DFT results

Pb4Sn2TaSbO13 (space group P21, no. 4), temperature: 300 by DFT (r2SCAN) -> phonon thermal conductivity κ_ph in the direction where it is highest, from the Boltzmann equation with r2SCAN at room temperature 1.02 W/mK, isotopically pure average lattice thermal conductivity at room temperature (r2SCAN, BTE) 0.97 W/mK, fractional four-phonon contribution to the inverse lifetime of heat-carrying phonons at room temperature from Boltzmann transport theory at the r2SCAN level 21.0 %, mean free path above which phonons carry half of the heat at room temperature (Boltzmann transport, r²SCAN) 0.9 nm, r2SCAN phonon thermal conductivity in the a direction at room temperature from Boltzmann transport theory 0.88 W/mK, lattice contribution to the thermal conductivity along b at room temperature (Boltzmann transport, r2SCAN meta-GGA) 0.99 W/mK
Ag3TaO4 (space group C2/c) by DFT (r2SCAN) (remark: no self-trapped carrier was found) -> electron self-trapping energy 0.00 eV
NbNiRh (space group Amm2, no. 38) by DFT (r2SCAN) -> Re ε_r at 633 nm wavelength 9.4, ε_2 at 633 nm 32
V5Ga4 (space group I4/mmm) by DFT (r2SCAN) -> Weiss temperature θ_W -1680 K
ZnMnTe2 (space group P-4m2, no. 115), temp. 300 K by r2SCAN+rVV10 -> median heat-carrier MFP 210 nm, median group velocity v_g of the heat carriers 1.8 km/s, median relaxation time of heat-carrying phonons 110 ps
Ca2GeI6 (space group R-3m) by r2SCAN+D3(BJ) -> formation energy per atom -1.59 eV atom⁻¹
2H-AlN, Y_Al–Zn_Al pair by hybrid DFT (HSE06) -> pair binding energy (> 0 is attractive) for Y_Al[0] + Zn_Al[+] -> (Y_Al–Zn_Al)[+] 0.26 eV, pair binding energy (> 0 is attractive) for Y_Al[0] + Zn_Al[0] -> (Y_Al–Zn_Al)[0] 0.22 eV, pair binding energy (> 0 is attractive) for Y_Al[0] + Zn_Al[-] -> (Y_Al–Zn_Al)[-] 0.04 eV
LiCu2P2 (space group I4/mmm, no. 139) by PET-OMat-S (machine-learned potential) -> formation energy per atom -0.33 eV atom⁻¹
BaNd2O4 (space group Pnma, no. 62) by DFT (r2SCAN) -> average second-order on-site IFC of Ba atoms 100 N/m, average second-order on-site IFC of Nd atoms 210 N/m, average second-order on-site IFC of O atoms 116 N/m
BeGeSb2 (space group I-42d, no. 122), n-type conduction by HSE06 with spin–orbit coupling -> maximum S²σ/τ at room temperature 6.9 ×10¹⁰ W/(m K² s), maximum S²σ/τ at 600 K 28 ×10¹⁰ W/(m K² s), maximum S²σ/τ at 900 K 58 ×10¹⁰ W/(m K² s)
MnGaICl4 (space group C2/m, no. 12) by r2SCAN+U+rVV10 -> absolute local spin moment on Mn including SOC 4.43 μ_B
HfPo (space group P63/mmc) by DFT (r2SCAN) -> EFG tensor eigenvalue V_zz for Hf 5.08 ×10²¹ V/m², Hf quadrupolar asymmetry parameter η_Q 0.00, magnitude of C_Q(Hf) 414 MHz, highest nuclear quadrupole resonance frequency of hafnium 88.7 MHz, EFG tensor eigenvalue V_zz for Po 26.6 ×10²¹ V/m², Po quadrupolar asymmetry parameter η_Q 0.00
K4Li2AlGaP4 (space group I222, no. 23), P = 2 GPa by MS2 -> theoretical minimum vertical band gap 2.373 eV
Ba3Ga2Sb4 (space group C2/m) by r2SCAN+rVV10 -> solar energy absorption of an opaque layer 60 %, light transmittance τ_v of a 10 nm layer 34 %, hyperbolic window width 0.00 eV, avg. Im ε_inter for λ from 800 to 2500 nm 9.5
Ag13In2 (space group P-1), (100) surface, 9.9 Å film by TM -> electron work function 4.27 eV
W2Ru5AlB2 (space group P4/mbm, no. 127) by DFT (r2SCAN) -> mean net atomic charge of W from Bader analysis 0.95 e, mean net atomic charge of Ru from Bader analysis -0.74 e, mean net atomic charge of Al from Bader analysis 2.09 e, mean net atomic charge of B from Bader analysis -0.15 e
Sc3Ti3In2 (space group Amm2, no. 38) by PET-OMat-S (machine-learned potential) -> cell volume per atom 20.6 Å³/atom
TaN (space group I41md, no. 109), temp. 300 K by DFT (r2SCAN) -> median heat-carrier speed in the most thermally conductive direction 1.8 km/s, median lifetime of heat-carrying phonons along the direction of highest thermal conductivity 210 ps
Ba3SnO (space group Pm-3m, no. 221), in the Sr3SnO lattice by PET-OMat-S (machine-learned potential) -> softest optical mode frequency at q = 0 (negative if unstable) 40.10 cm^-1
BaMgAu4Sn2 (space group R-3m, no. 166) by DFT (r2SCAN) -> mean net atomic charge of Ba from Bader analysis 1.34 e, mean net atomic charge of Mg from Bader analysis 1.64 e, mean net atomic charge of Au from Bader analysis -0.98 e, mean net atomic charge of Sn from Bader analysis 0.46 e
FeIr2Cu (space group C2/m, no. 12) by DFT (r2SCAN) -> worst-axis ρ_0λ 13.9 ×10⁻¹⁶ Ω m²
MgCN2 (space group R-3m, no. 166), uniaxial strain ε = -1% along [0001] by TM -> theoretical minimum vertical band gap 4.617 eV
Mg2PbI6 (space group C2/m, no. 12) by optPBE-vdW (remark: without LO-TO splitting) -> highest Γ-point phonon frequency 223 cm^-1
LiUBr5 (space group C2/c, no. 15) by r2SCAN+U -> mean net atomic charge of Li from Bader analysis 0.90 e, mean net atomic charge of U from Bader analysis 2.28 e, mean net atomic charge of Br from Bader analysis -0.64 e
Ca2Pt2Sb (space group C2/c, no. 15) by DFT (r2SCAN) -> unscreened Drude plasma frequency ħω_p 3.06 eV, minimum principal-axis bare plasma energy ħω_p,min 1.91 eV, lowest plasmon energy 11.95 eV, solar energy absorption of an opaque layer 51 %, light transmittance τ_v of a 10 nm layer 31 %, hyperbolic window width 0.09 eV
LiNdGeO4 (space group Pbcn, no. 60), temp. 600 K by DFT (r2SCAN) -> a-axis lattice thermal conductivity of a single 100 nm grain 2.4 W/mK, lattice thermal conductivity along the b axis within a single 100 nm grain 1.9 W/mK, lattice thermal conductivity along the c axis within a single 100 nm grain 2.1 W/mK
non-crystalline Si31C51H18 (at.%, 2.512 g/cm3) by r2SCAN+rVV10 (remark: a learned potential made the glass) -> Cahill-Pohl lower limit to the thermal conductivity at room temperature 1.7 W/mK, high-T Cahill-Watson-Pohl minimum thermal conductivity 2.7 W/mK, longitudinal acoustic velocity 10.1 km/s, transverse sound speed c_T 6.18 km/s
Bi6GeTe10 (space group R-3m, no. 166) by r2SCAN with spin–orbit coupling (remark: The undoped crystal's own electrons and holes change the coefficient by 10 μV/K or more up to 10¹⁹ per cm³ at 300 K, up to 10²⁰ at 600 K and up to 10²⁰ at 900 K, and the second set's often at heavier doping and lower temperature too. Those values, of which some even have their sign reversed, hang on the gap, and on giving electrons and holes the same relaxation time. r2SCAN usually makes a gap too narrow. HSE06 gives these bands a gap of 0.02 eV) -> intrinsic Seebeck coefficient along the a axis at room temperature -21 μV K⁻¹, intrinsic Seebeck coefficient along the a axis at 600 K -15 μV K⁻¹, intrinsic Seebeck coefficient along the a axis at 900 K -35 μV K⁻¹
BaAg6Ga2 (space group P4/mmm, no. 123) by DFT (r2SCAN) -> shear modulus G 21.1 GPa, Young's modulus of elasticity 57.3 GPa, Poisson's ratio 0.36, volumetric mass density 8.20 g cm⁻³, bulk modulus of elasticity 66.7 GPa, universal anisotropy index A^U 4.8
CsMn2V2O7Cl (space group Pma2), (100) surface, ending in half a plane of Mn2Cl over O, from the bulk band edges by r2SCAN+U -> surface electron affinity (EA) 3.25 eV
GdPt5Sb(10-11) surface (space group R-3, no. 148) by DFT (r2SCAN) -> electron work function 4.44 eV
HgCd2Te2Se (space group Cmc21), Hg vacancy, in the growth that favours it most by r2SCAN+rVV10 with HSE06 band edges -> energy of defect formation with the Fermi level at the gap centre 1.37 eV